{"formula": "triclinic Pr₁₇Dy₆SbO₃₆", "sg": "P1, no. 1", "xc": "r²SCAN", "density ρ [g/cc]": 6.62, "ΔE vs. competing phases [meV atom⁻¹]": 25}
{"formula": "orthorhombic ScNiZn", "sg": "Cmcm, no. 63", "xc": "r²SCAN", "compression modulus [GPa]": 115}